First-principles data

Within r2SCAN, CdTe (001) contacted by ScAl$_{3}$ is found to have an interface energy per unit area of 0.44 J/m^2.
Within r2SCAN, Co$_{6}$RhPt (P4/mmm) is found to have a heat of formation of 0.0 eV/atom.